Calculated properties

| Crystal | Space group | Functional | Remark | Result |
|---|---|---|---|---|
| VRuRh6 | P4/mmm | r2SCAN | metallic, and in good metals electrons carry most of the heat | B/G 1.70; longitudinal sound velocity 6.47 km/s; transverse sound velocity 3.72 km/s; average sound velocity 4.13 km/s; Debye temperature 514 K; minimum lattice contribution to the thermal conductivity 1.4 W/(m K) |
| KLiUSe3 | P2_1/m | r²SCAN+rVV10 | - | mean Bader atomic volume of potassium 22.0 Å^3; mean Bader atomic volume of lithium 3.5 Å^3; mean Bader atomic volume of uranium 21.0 Å^3; mean Bader atomic volume of selenium 39.5 Å^3 |